PET-OMat-S (machine-learned potential) predicts that Pt3Co2IrMo2 (Pmm2, orthorhombic) has a cell volume (Z = 1) of 114.6 Å³.
r2SCAN+rVV10 predicts that Zn2ICl (P3m1) has a unit cell volume (4 atoms) of 108.5 Å³.
PBEsol predicts that InAlSc2O6 (P21/c, monoclinic) has a conventional cell volume (20 atoms) of 210.2 Å³.
HSE06 predicts that Ba2LuPO6 (Fm-3m) has a unit cell volume (Z = 4) of 501.5 Å³ and a volume per atom of 12.54 Å³.
r2SCAN+U predicts that Nb2V4O9 (P-3c1) has a conventional cell volume (Z = 2) of 332.1 Å³.
r²SCAN gives CaNd8S9F8 (I4mm) a conventional cell volume (52 atoms) of 976.6 Å³.
r²SCAN gives Au2La (P6/mmm, hexagonal) a volume of the unit cell (3 atoms) of 72.87 Å³ and a volume per atom of 24.29 Å³.
r2SCAN+rVV10 gives C18H12ClCu2N4O2 (Ama2) a unit cell volume (Z = 4) of 1565 Å³ and a volume per atom of 10.03 Å³.
r2SCAN+rVV10 gives Ag3BiSe4 (I-42m) a conventional cell volume (16 atoms) of 444.5 Å³.
PBEsol predicts that Co3PtPd2O6 (C2/m, monoclinic) has a unit cell volume (24 atoms) of 242.0 Å³.
rVV10 predicts that CTe2 (P42/mnm, tetragonal) has a unit cell volume of 210.4 Å³ and a number of atoms in the cell of 6.
r2SCAN-L gives Ge a cell volume (8 atoms) of 186.2 Å³ and a volume per atom of 23.27 Å³.
r²SCAN gives TcGe (P213, cubic) a cell volume (Z = 4) of 116.0 Å³ and a volume per atom of 14.50 Å³.
PBEsol gives Zr3HfS8 (R-3m, rhombohedral) a cell volume (hexagonal axes) of 663.3 Å³, a number of formula units Z of 3 and a volume per atom of 18.42 Å³.
PBEsol gives MoTa2Si2 (P4/mbm, tetragonal) a unit cell volume (Z = 2) of 150.1 Å³.
PBE gives Si a unit-cell volume (8 atoms) of 163.5 Å³ and a volume per atom of 20.44 Å³.
r2SCAN+rVV10 predicts that RbGeI3 (Cc, monoclinic) has a unit cell volume of 783.8 Å³ and a number of formula units Z of 4.
r2SCAN+rVV10 predicts that C13H9CoNO5 (C2/c, monoclinic) has a unit-cell volume (Z = 4) of 1227 Å³.
rev-vdW-DF2 predicts that WTa3S7Te (Pm) has a unit-cell volume of 240.8 Å³, a number of atoms in the cell of 12 and a volume per atom of 20.07 Å³.
Vashishta (force field) predicts that 2H-SiC (P63mc, hexagonal) has a volume of the unit cell of 40.69 Å³ and a number of formula units Z of 2.
PBE predicts that Fe7La4Si6 (Im-3m, cubic) has a conventional cell volume (Z = 2) of 592.6 Å³.
r²SCAN predicts that RbInBiH (P3m1) has a conventional cell volume of 124.7 Å³, a number of atoms in the cell of 4 and a volume per atom of 31.18 Å³.
r²SCAN predicts that BaBC3N3(CN) (C2/m) has a volume of the unit cell of 682.4 Å³ and a number of formula units Z of 4.
HSEsol gives In3CdAsSe4 (R3m, rhombohedral) a volume of the conventional unit cell (hexagonal axes, 81 atoms) of 2457 Å³ and a volume per atom of 30.33 Å³.